With r2SCAN+rVV10, we obtain for monoclinic Na3Np2SbTe6 (C2/m) a sizes of spin moments (with spin-orbit coupling, Np) of 3.71 μB.